[r2SCAN+U] triclinic Ca₈Cr₃RhV₄O₂₄ (P1̄, no. 2): E_f = -2.77 eV atom⁻¹
[r2SCAN meta-GGA] KNa2PtO2 (Pnnm): mean atomic volume = 17.9 Å^3/atom
[r2SCAN+rVV10] triclinic C₂₀H₁₂AgN₃O₃ (P1̄, no. 2): mean atomic volume = 10.6 Å^3/atom
[DFT (PBEsol)] monoclinic Fe₂Pt₂Ni₅ (C2/m, no. 12): K0 = 229 GPa
[r2SCAN meta-GGA] MoRh5Ga4 (P4/mmm): 4d-projected electron count per Mo site in the occupied bands = 5.1, Mo 4d-band center vs. EF (occupied states) = -2.82 eV, 4d-projected electron count per Rh site in the occupied bands = 8.4, Rh 4d-band center vs. EF (occupied states) = -3.13 eV, 4s-projected electron count per Ga site in the occupied bands = 1.0, Ga 4s-band center vs. EF (occupied states) = -8.17 eV
[r2SCAN+D3(BJ)-ATM] Cd3In2O6 (R3m): E_f = -1.45 eV atom⁻¹
[r2SCAN+U+rVV10 shifted to the HSE06 gap] monoclinic manganese tungsten oxide (C2/c, no. 15): RI at 589 nm (along b) = 2.18, n (λ = 589 nm, E at 59° to a) = 2.26, refractive index (589 nm, 18° from c) = 2.45; vs lab value: MnWO4 (huebnerite, P2/c): refractive index 2.22 (at 589 nm)
[r2SCAN+rVV10] MnPtSe4 (C2/m) (remark: not the ground state): mean interlayer distance = 5.515 Å
[r2SCAN+rVV10] monoclinic Ag₅Au₂Te₄ (C2/m, no. 12): partial DOS of Ag 4d states at EF per eV and Ag atom = 0.065, partial DOS of Au 5d states at EF per eV and Au atom = 0.13, partial DOS of Te 5s states at EF per eV and Te atom = 0.005, partial DOS of Te 5p states at EF per eV and Te atom = 0.54
[r2SCAN+rVV10] triclinic KTcBr₅ (P1̄, no. 2): mh* at 13° from [110] = 1.7 m0, mh* at 15° from [11̄0] = 2.5 m0
[r2SCAN+rVV10 with HSE06 band edges] NiSb (0001)/YOF (0001) (remark: this method failed a lab check: a barrier's change between two metals on one substrate): n-type Schottky barrier height = 1.89 eV, p-type Schottky barrier height = 4.77 eV
[r2SCAN meta-GGA] scheelite lutetium vanadate: electronic dielectric constant = 4.84, ionic contribution to the dielectric constant = 11.1, index of refraction = 2.20, double refraction = 0.116, reflectance in the transparent region below the gap = 0.141, αel = 9.10 Å³ per formula unit
[r2SCAN with HSE06 band edges] La3MgAlS7 (P63), Al vacancy (remark: further charges may be stable): zero-phonon line energy E_ZPL for capture of an electron by the defect with charge +1 = 1.79 eV, Franck-Condon shift dFC for capture of an electron by a center of charge +1 = 1.43 eV, mean phonon energy Eph for capture of an electron by the +1 charge state = 19 meV, lower limit on the Huang–Rhys factor for electron capture by a center of charge +1 = 76.2, classical electron capture barrier for charge state +1 = 0.02 eV
[r2SCAN shifted to the HSE06 gap] monoclinic dimagnesium tricarbide (C2/m, no. 12): calculated absorption onset energy minus bandgap = 0.81 eV, optical absorption edge at 10 μm⁻¹ (direct transitions only) = 3.55 eV, direct absorption coefficient at 589 nm = 0.00 per μm, ideal solar cell efficiency for a 0.5 μm thick absorber with direct absorption only = 2.3 %
[r2SCAN+U] triclinic MnTiSiO₅ (P1̄, no. 2) (remark: without LO-TO splitting): highest optical phonon frequency at Γ = 994 cm-1
[r2SCAN meta-GGA] tetragonal LaRu₂Si₂ (I4/mmm, no. 139): average vibrational frequency of the lanthanum atoms = 104 cm-1, average vibrational frequency of the ruthenium atoms = 189 cm-1, average vibrational frequency of the silicon atoms = 330 cm-1
[r2SCAN+rVV10] triclinic C₂₆H₃₄N₈NiO₆S₂ (P1̄, no. 2): 2p-projected electron count per N site in the occupied bands = 3.0, mean energy of the filled nitrogen 2p states measured from the valence band edge = -5.78 eV, 1s-projected electron count per H site in the occupied bands = 0.6, mean energy of the filled hydrogen 1s states measured from the valence band edge = -6.18 eV, 3d-projected electron count per Ni site in the occupied bands = 8.2, mean energy of the filled nickel 3d states measured from the valence band edge = -1.76 eV
[r2SCAN meta-GGA] monoclinic SrP₃ (C2/m, no. 12): electron–LO-phonon coupling constant αe = 0.647, polaronic binding energy of a conduction electron = 14 meV, polaronic electron mass = 0.46 m0, average ħω_LO = 21 meV
[r2SCAN+rVV10] C12H14Br2CdN2 (P21/c): bromine electric field gradient (Vzz) = -14.0 ×10²¹ V/m², asymmetry parameter of the electric field gradient at Br = 0.08, magnitude of the Br quadrupole coupling constant = 105 MHz, highest nuclear quadrupole resonance frequency of bromine = 52.5 MHz
[PET-OMat-S (machine-learned potential)] TiGe2 (I4/mmm), on the lattice of MoGe2: lowest Γ-point phonon frequency excluding acoustic modes (imaginary reported as negative) = 137.5 cm-1
[r2SCAN+rVV10] rhombohedral TlLuTe₂ (R3̄m, no. 166): K/G = 1.62, longitudinal wave velocity = 2.93 km s⁻¹, transverse sound velocity = 1.70 km s⁻¹, average elastic wave velocity vm = 1.89 km s⁻¹, θD = 176 K, minimum lattice thermal conductivity κ_min = 0.34 W/m·K
[rVV10] RhNi3 (Pm-3m), (111) surface, 8.2 Å film: E_vac − EF = 5.31 eV
[r2SCAN with spin–orbit coupling] BaYCuTeSe2 (Cmcm): energy separation of the spin-split valence bands = 0.00 meV, valence-band spin-splitting coefficient α = 0.00 eV Å, spin-orbit-induced spin splitting in the conduction band = 0.00 meV, conduction band spin splitting parameter αc = 0.00 eV Å
[r2SCAN meta-GGA] orthorhombic LaPtCu₂Ga₂ (Cmmm, no. 65): asymmetry parameter of the electric field gradient at La = 0.94, magnitude of the La quadrupole coupling constant = 13.7 MHz, highest nuclear quadrupole resonance frequency of lanthanum = 2.65 MHz, copper electric field gradient (Vzz) = -1.37 ×10²¹ V/m²